- TlSc2O3Cl3 [P-3m1]: r2SCAN+rVV10 unit-cell volume 307.6 Å³, number of formula units Z 2
- sodium telluride [Fm-3m]: PET-OMat (a learned potential that was trained on PBE), at its own relaxed structure and not DFT's unit-cell volume (Z = 4) 394.7 Å³, volume per atom 32.89 Å³
- NbCoNiSi2 [I-4m2]: PET-OMat-S (machine-learned potential) unit-cell volume (Z = 2) 129.3 Å³
- CsV(SO4)2 [R-3]: r2SCAN+U unit-cell volume (hexagonal axes, Z = 3) 546.8 Å³